First-principles data

crystal	symmetry	method	result
Ga2Te3	I41md	r2SCAN	unit-cell volume 714.9 Å³; number of formula units Z 4; volume per atom 35.74 Å³
AgC₁₂	P6/mmm	GFN1-xTB (tight binding)	unit-cell volume (13 atoms) 145.5 Å³; volume per atom 11.19 Å³